- Hf4CdB6Bi in P3m1: GGA-PBEsol volume 13 Å³/atom
- CsLiZnF6 in P312: GGA-PBEsol density of states within about 0.2 eV of the Fermi level 1.167 states/eV per atom
- YNb2Mn9 in C2/m: r²SCAN bulk modulus 82 GPa
- Bi2WO6 in Aea2, at 8 GPa: DD-PBE0+SOC computed band gap 2.9 eV
- Sn2Te5 in C2/m: WC (remark: doubtful: it relaxed to a cell whose proportions differ from the given one's by over 8%) volume 32 Å³/atom
- Mg2MnBr6 in P-31m: r2SCAN+U+rVV10 gap slope with pressure -49.9 meV/GPa, computed gap slope with log volume 0.94 eV, computed least direct gap slope with log volume 0.92 eV, log moment slope with log volume 0.01, hydrostatic bulk modulus 18.8 GPa
- RbSnClF2 in Cm: r2SCAN+rVV10 field gradient Vzz (Cl) 9.55 ×10²¹ V/m², field gradient's asymmetry (Cl) 0.00, quadrupole coupling size (Cl) 18.9 MHz, highest NQR line (Cl) 9.43 MHz, field gradient Vzz (F) 8.05 ×10²¹ V/m², field gradient's asymmetry (F) 0.21
- Sc5CoCu2 in Pbam: r²SCAN nearest neighbours (Sc–Co) 2.42 Å, nearest neighbours (Sc–Cu) 2.67 Å